r2SCAN+rVV10 predicts that triclinic HfCu$_2$NaCl$_8$ [P$\bar{1}$, #2] has a layer exfoliation energy of 11.3 meV Å⁻², an exfoliation energy of 48 meV per atom, an IE (monolayer) of 6.64 eV and an electron affinity of the monolayer of 6.21 eV.